First-principles data

We ran r²SCAN+rVV10 on amorphous C:H (74 at.% C and 26 at.% H, ρ = 2.630 g/cm³) (remark: a learned potential made the glass; the glass is under strong stress) and found that its S_vib(300 K) is 0.432 k_B per atom and its zero-point energy (ZPE) is 214 meV atom⁻¹.

We ran r²SCAN+rVV10 on HgSnBi₂ in R-3m and found that its distance to the convex hull is 100 meV atom⁻¹, its cohesive energy per atom is 2.23 eV atom⁻¹, its D(E_F) is 0.55 per eV per atom, its unrenormalised electronic heat capacity coefficient is 5.16 mJ/(mol K²), its ρ is 10.31 g cm⁻³ and its SOC-corrected formation energy is 0.062 eV atom⁻¹.

We ran DFT-r2SCAN on Na₂LiAlP₂ in Cmce and found that its vibrational entropy S_vib at T = 50 K is 9.0 J/(mol K), its vibrational entropy S_vib at T = 100 K is 39.6 J/(mol K), its vibrational entropy S_vib at T = 200 K is 103.8 J/(mol K), its vibrational entropy S_vib at T = 298 K is 153.0 J/(mol K), its vibrational entropy S_vib at T = 600 K is 250.8 J/(mol K) and its vibrational entropy S_vib at T = 1000 K is 325.2 J/(mol K).

Experiment gives YSi (BCr type, Cmcm) a density of 4.54 g/cm³. We ran DFT-r2SCAN on YSi (yttrium monosilicide) in Cmcm and found that its distance to the convex hull is 29 meV atom⁻¹, its cohesive energy per atom is 5.27 eV atom⁻¹, its D(E_F) is 0.56 per eV per atom, its unrenormalised electronic heat capacity coefficient is 2.66 mJ/(mol K²) and its ρ is 4.45 g cm⁻³.

When Fe3PdPt12 in P4/mmm is calculated with DFT-r2SCAN, the distance to the convex hull is 0.0 meV atom⁻¹, the cohesive energy per atom is 5.64 eV atom⁻¹, the D(E_F) is 0.69 per eV per atom, the unrenormalised electronic heat capacity coefficient is 25.9 mJ/(mol K²), the ρ is 18.33 g cm⁻³ and the SOC-corrected formation energy is -0.227 eV atom⁻¹.

When SiB₂O₅ in Pbam is calculated with r²SCAN, harmonic, the upper-to-lower edge frequency ratio of the lowest phonon band gap (r2SCAN, 1 if no gap) is 1.05, the zero-point energy (ZPE) calculated with r2SCAN is 121.4 meV atom⁻¹ and the S_vib(298 K, r2SCAN) is 63.2 J/(mol K).

We ran DFT-r2SCAN on CuMg₆ZnO₈ in P4/mmm and found that its distance to the convex hull is 30 meV atom⁻¹, its cohesive energy per atom is 4.90 eV atom⁻¹, its D(E_F) is 0.06 per eV per atom, its unrenormalised electronic heat capacity coefficient is 2.2 mJ/(mol K²) and its ρ is 4.47 g cm⁻³.

When Tm2Rh3In in P-3m1 is calculated with ab initio molecular dynamics (r²SCAN, at a learned potential's melting point), the ΔH_fus (AIMD) is 166.8 kJ/mol, the relative volume change upon fusion is 9.0 %, the volume of the solid at the calculated melting point from ab initio molecular dynamics is 19.11 A^3/atom, the melt density from ab initio molecular dynamics at the calculated melting temperature is 10.11 g cm⁻³, the mean self-diffusion coefficient D of the liquid at the calculated melting temperature from ab initio molecular dynamics is 1.0 10⁻⁵ cm²/s and the electronic DOS at E_F of the melt from ab initio molecular dynamics at the calculated melting temperature is 0.61 per eV and atom.

We ran DFT-r2SCAN on Gd₂InGe₂ in P4/mbm and found that its distance to the convex hull is 0.0 meV atom⁻¹, its cohesive energy per atom is 4.42 eV atom⁻¹, its D(E_F) is 0.50 per eV per atom, its unrenormalised electronic heat capacity coefficient is 5.90 mJ/(mol K²) and its ρ is 8.18 g cm⁻³.

Experiment gives UBi (Fm-3m) a formation enthalpy of -73.6 kJ/mol (298 K). Experiment gives UBi (tetragonal) a density of 13.6 g/cm³. When UBi (uranium monobismuthide) in R-3m is calculated with r²SCAN+rVV10, the distance to the convex hull is 0.0 meV atom⁻¹, the cohesive energy per atom is 4.64 eV atom⁻¹, the D(E_F) is 0.19 per eV per atom, the unrenormalised electronic heat capacity coefficient is 0.92 mJ/(mol K²), the ρ is 11.23 g cm⁻³ and the SOC-corrected formation energy is -0.326 eV atom⁻¹.

When Sc5TiPd6 in Immm is calculated with DFT-r2SCAN, the distance to the convex hull is 29 meV atom⁻¹, the cohesive energy per atom is 4.94 eV atom⁻¹, the D(E_F) is 0.76 per eV per atom, the unrenormalised electronic heat capacity coefficient is 21.5 mJ/(mol K²) and the ρ is 7.18 g cm⁻³.

We ran PBEsol+DMFT on RhSn2 in I4/mcm and found that its electronic heat capacity coefficient is 2.853 mJ/(mol K²).